According to r2SCAN0, Heusler Ni2SnV has a spin moment of V of 2.14 μB.
At the SCAN level, VAu2 (space group Cmcm) shows a spin moment of V of 2.08 μB.